Calculated properties

crystal & space group & case & functional & remark & result \\
\hline
P63mc ZnO(0001)A on P-3m1 ZrS2(0001) & - & - & r2SCAN+rVV10 & - & work of separation W$_{sep}$ 1.18 J m-2; shortest nearest-neighbor distance across the interface 2.08 angstrom; interfacial dipole energy -1.43 eV \\
C34H30N4S2 & P-1 & - & r2SCAN+D3(BJ) & - & longest H–neighbour distance in the first coordination sphere 1.097 angstrom \\
Zn$_{2}$AgSr & R3m, #160 & - & r²SCAN & - & cell volume per atom 24 Å^3/atom \\
Si$_{2}$H$_{7}$NS & Cc, #9 & - & GW (G₀W₀@HSE06) & - & calculated smallest direct gap 5.278 eV \\
MnCa$_{2}$F$_{6}$ & P-3m1, #164 & (10-10) face & r²SCAN & - & surface energy γ 0.6 J m-2 \\
ordered Rb0.75K0.25Cl & Pm-3m, cubic & - & r2SCAN+rVV10 shifted to the HSE06 gap & - & long-wavelength refractive index 1.54; ion-clamped dielectric constant 2.38; 589 nm refractive index 1.56; Abbe number (ν$_{d}$) 51; absorption threshold for vertical transitions at α = 1 μm⁻¹ 6.38 eV; calculated blueshift of the absorption onset from the bandgap 0.01 eV \\
Ni6ZnP & R-3m & - & r²SCAN & - & mean Bader effective charge Q$_{B}$ of Ni -0.01 e; mean Bader effective charge Q$_{B}$ of Zn 0.34 e; mean Bader effective charge Q$_{B}$ of P -0.31 e \\
NaLiTb2Se4 & Imma & - & HSE & 4f levels left out & calculated minimum direct energy gap 2.40 eV \\